DFT results

Li2CdSiSeS2Te (P1); DFT (LDA) (remark: doubtful: it includes the strain energy of another functional's geometry); energy relative to the composition-weighted average of Li2CdSiSe3Te and Li2CdSiS3Te in their Cm forms: -3.361 meV atom⁻¹